Na3Ag2AuCl6 (C2/m)
functional: hybrid DFT (HSE06)
unit-cell volume: 697.1 Å³
number of atoms in the cell: 24

rhombohedral NaOsCl6 (R-3, #148)
functional: r²SCAN+rVV10
unit cell volume (hexagonal axes, Z = 3): 582.0 Å³
volume per atom: 24.25 Å³